According to vdW-DF-cx, cubic InB3Sb4 [P-43m, no. 215] has a unit cell volume of 178.4 Å³ and a number of formula units Z of 1.

At the PBEsol+D3(BJ) level, KNa2P [Fm-3m] shows a unit cell volume (16 atoms) of 341.9 Å³.